At the r2SCAN level, the 119Sn Mössbauer spectrum of Ta5VSn2 (P-4m2) shows a Sn Mössbauer shift δ (w.r.t. CaSnO$_3$ or SnO$_2$) of 1.28 mm/s, an electric quadrupole splitting at the tin nucleus of -0.16 mm/s, a principal EFG component V$_{zz}$ at the Sn site of 1.91 ×10²¹ V/m² and a η$_Q$(Sn) of 0.45. At the r2SCAN+rVV10 level, Rb$_3$SI (Pnma, orthorhombic) shows a hull distance of 23 meV per atom, an atomisation energy per atom of 2.80 eV atom⁻¹, a crystal density of 3.28 g cm⁻³ and a spin-orbit-corrected formation energy per atom of -1.392 eV atom⁻¹. At the r2SCAN level, CuNiBaSb$_2$ (I$\bar{4}$m2, tetragonal) shows an unscreened free-electron (Drude) plasma energy of 3.70 eV, a lowest principal unscreened plasma frequency of 3.12 eV, a lowest plasmon energy ħω_pl of 12.66 eV, a plasmonic FOM (−Re ε/Im ε) at 633 nm of 0.09, a solar absorptance α$_s$ (opaque) of 49 % and a T$_{lum}$ (film thickness 10 nm) of 42 %. At the r2SCAN level, FePt12Zn3 (P4/mmm) shows an average Fe Bader charge of 1.06 e, an average Pt Bader charge of -0.29 e and an average Zn Bader charge of 0.81 e.